Calculated properties

When trigonal Cd₅MgS₆ in P3m1 is calculated with revPBE, the conventional cell volume (Z = 1) is 319.5 Å³.

When trigonal Cl₆MnPuTl in P3̄1c is calculated with r²SCAN+U+rVV10, the conventional cell volume (Z = 2) is 543.6 Å³ and the volume per atom is 30.20 Å³.